DFT results

compound; symmetry; experiment; theory; constant-pressure heat capacity Cp at room temperature computed with the r2SCAN functional [J/(mol K)]
wurtsalt ZnZrN2; P3m1; -; r²SCAN, quasi-harmonic to first order, at constant pressure, with the electrons' part, if any; 79.2
ZrSc₂Te₄; C2/m, no. 12; -; r²SCAN, quasi-harmonic to first order, at constant pressure, with the electrons' part, if any; 172.2
CuGeAsTe; Pca2₁, no. 29; -; r²SCAN+rVV10, quasi-harmonic to first order, at constant pressure, with the electrons' part, if any; 95.6
α-GeTe; -; heat capacity = 52.51 J/(mol K) (298 K); r²SCAN+rVV10, quasi-harmonic to first order, at constant pressure, with the electrons' part, if any; 49.4
YRhB₂O₆; R32, no. 155; -; r²SCAN, quasi-harmonic to first order, at constant pressure, with the electrons' part, if any; 156
ZrScN₂; P4/mmm, no. 123; -; r²SCAN, quasi-harmonic to first order, at constant pressure, with the electrons' part, if any; 78.4
ZrSn3O8; P2/m; -; r²SCAN, quasi-harmonic to first order, at constant pressure, with the electrons' part, if any; 226
CoO₂; Pnma, no. 62; -; r²SCAN, quasi-harmonic to first order, at constant pressure, with the electrons' part, if any; 50.1
β-HfB₂O₅; -; -; r²SCAN, quasi-harmonic to first order, at constant pressure, with the electrons' part, if any; 110.4
B33 TiNi; Cmcm; TiNi (phase not stated): heat capacity = 46.75 J/(mol K) (298 K); r²SCAN, quasi-harmonic to first order, at constant pressure, with the electrons' part, if any; 47.8
Cd3BeS4; I-42m; -; r²SCAN, quasi-harmonic to first order, at constant pressure, with the electrons' part, if any; 177.6
Co₃Fe₅; Im3̄m, no. 229; -; r²SCAN, quasi-harmonic to first order, at constant pressure, with the electrons' part, if any; 183.2